Calculated properties

## Ca2AgPt3 [R-3m, No. 166]
SCAN+rVV10 results
unit cell volume (hexagonal axes): 333.8 Å³
number of formula units Z: 3

## LaTaReO6 [P-4n2, No. 118]
r2SCAN meta-GGA results
unit cell volume: 482.4 Å³
number of atoms in the cell: 36

## KRb3Te2Br8I4 [Pm, No. 6]
r2SCAN meta-GGA results
unit cell volume: 702.1 Å³
number of formula units Z: 1

## Li3Au3H4F2 [Cm, No. 8]
vdW-DF2 results
unit cell volume (24 atoms): 315.3 Å³
volume per atom: 13.14 Å³